First-principles data

formula  space group  functional  remark  net magnetic moment per f.u. [Bohr magnetons]
lutetium copper sulfide LuCuS2  Pnma, orthorhombic  hybrid DFT (HSE06)  -  0.00
Na6CuPd2O6  Cmmm  DFT (r2SCAN)  the magnetic order is undecided  1.00
calcium yttrium copper oxide CaYCu2O4  I4/mmm, tetragonal  DFT (r2SCAN)  -  0.00
cobalt palladium selenide CoPd8Se8  P-4, tetragonal  DFT (r2SCAN)  the magnetic order is undecided  0.00
Mn2OSe  R-3m  DFT (r2SCAN)  another spin order may be lower  9.30
chromium rhodium arsenide CrRh5As  P4/mmm, tetragonal  DFT (r2SCAN)  -  0.00
CdInAsS  R3m, rhombohedral  r2SCANh  -  0.00
rubidium strontium hafnium oxide Rb2SrHfO4  Pc, monoclinic  DFT (r2SCAN)  -  0.00